[r2SCAN] Pd3Pt2Cu6 (R-3m): states at the Fermi level = 0.41 per eV per atom
[r2SCAN] tetragonal BaPt4Ga4 (P4_2/nmc): states at the Fermi level = 0.36 per eV per atom
[r2SCAN] V4W3Fe (P4/mmm): states at the Fermi level = 0.50 per eV per atom
[r2SCAN] tetragonal Sr2CuAg3Sn4 (P-4m2): states at the Fermi level = 0.39 per eV per atom
[r2SCAN] tetragonal SrAu4As2 (P4_2/mnm): states at the Fermi level = 0.28 per eV per atom
[r2SCAN] rhombohedral KCu4Sb2 (R-3m): states at the Fermi level = 0.24 per eV per atom
[r2SCAN] Sc2Mg3 (P4/mmm): states at the Fermi level = 0.63 per eV per atom
[r2SCAN] orthorhombic Hf4Fe3Pd (Pmmm): states at the Fermi level = 0.54 per eV per atom